Formula, Space group, System, Functional, Atomic volume [A^3/atom]
Co5 Mo2 Ni4 W1, "Pmm2, orthorhombic", at 4 GPa, GGA-PBEsol, 11
Fe1 In1 O6 W1, "P312, trigonal", -, r²SCAN+U, 12